GGA-PBEsol gives the zirconium tantalum niobium germanide Zr<sub>2</sub>TaNbGe<sub>2</sub> [Immm] a unit cell volume of 217.8 Å³ and a number of atoms in the cell of 12.
r²SCAN predicts that tetragonal Ruddlesden-Popper Sr<sub>3</sub>Hf<sub>2</sub>O<sub>7</sub> has a unit cell volume (Z = 2) of 352.6 Å³.
r2SCAN+U predicts that CaMnGe2O6 [C2/c] has a unit cell volume (Z = 4) of 496.8 Å³ and a volume per atom of 12.42 Å³.
LDA gives Cl<sub>3</sub>F [Cmc2<sub>1</sub>] a unit cell volume of 320.9 Å³ and a number of atoms in the cell of 16.